triclinic ordered CsFeSn0.125Si1.875O6 (space group P1, No. 1) by r2SCAN+U -> largest atomic moment 3.84 μB, magnetisation 0.00 T, lead of parallel spins over the best other order -4 meV per magnetic atom